Computed values

LaMg3(100) (Fm-3m) on Y2MoO6(100) (C2/c) by r2SCAN+rVV10 -> shortest interatomic distance across the interface 1.95 Å, interface dipole potential step ΔV -0.84 eV
Fm-3m Al(110) on C2 BaTi2O5(10-1) by r2SCAN+rVV10 -> shortest interatomic distance across the interface 1.80 Å, interface dipole potential step ΔV 0.157 eV
Ga2O3(100) (C2/m) on Si(100) (Fd-3m) by r2SCAN+rVV10 -> shortest interatomic distance across the interface 1.64 Å
Fm-3m Ca(100) on I4/mmm Ba2SnO4(001) by r2SCAN+rVV10 -> shortest interatomic distance across the interface 2.25 Å, interface dipole potential step ΔV 2.31 eV
Cmcm YGe3(010) on Pbca ZnSb(100) by r2SCAN+rVV10 -> shortest interatomic distance across the interface 2.74 Å, interface dipole potential step ΔV -2.10 eV
CoSi(110) (P2_13) on ZnSnSb2(110) (I-42d) by r2SCAN+rVV10 -> shortest interatomic distance across the interface 2.48 Å, interface dipole potential step ΔV 0.51 eV
Na(100) (Im-3m) on AgGaS2(101) (I-42d) by r2SCAN+rVV10 -> shortest interatomic distance across the interface 2.62 Å, interface dipole potential step ΔV -1.64 eV
YCo5(10-10) (P6/mmm) on CaPtF6(01-12) (R-3) by r2SCAN+rVV10 -> shortest interatomic distance across the interface 2.00 Å, interface dipole potential step ΔV -2.36 eV
I4/mcm Co2B(211) on P63/mmc MoS2(0001) by r2SCAN+rVV10 -> shortest interatomic distance across the interface 2.04 Å, interface dipole potential step ΔV 0.10 eV
Pnma NiSi(111) on Ibam SiSe2(100) by r2SCAN+rVV10 -> shortest interatomic distance across the interface 2.29 Å, interface dipole potential step ΔV 0.45 eV
Cu6Sn5(001) (C2/c) on TaO2(110) (P4_2/mnm) by r2SCAN+rVV10 -> shortest interatomic distance across the interface 1.93 Å, work function difference (Cu6Sn5 minus TaO2) 0.86 eV
ZrN(100) (Fm-3m) on CdTe(100) (F-43m) by r2SCAN+rVV10 -> shortest interatomic distance across the interface 2.87 Å, interface dipole potential step ΔV -1.88 eV
InBi(001) (P4/nmm) on Ge4As2Te7(0001) (R-3m) by r2SCAN+rVV10 -> shortest interatomic distance across the interface 3.44 Å, interface dipole potential step ΔV -0.01 eV
TiAl(101) (P4/mmm) on TaP(001) (I4_1md) by r2SCAN+rVV10 -> shortest interatomic distance across the interface 2.62 Å, work function difference (TiAl minus TaP) -0.143 eV
P6/mmm NbAu2(10-10) on Pnma SnSe(100) by r2SCAN+rVV10 -> shortest interatomic distance across the interface 2.54 Å, interface dipole potential step ΔV 0.482 eV
I4/mmm In(110) on F-43m GaP(100) by r2SCAN+rVV10 -> shortest interatomic distance across the interface 2.53 Å, interface dipole potential step ΔV -0.502 eV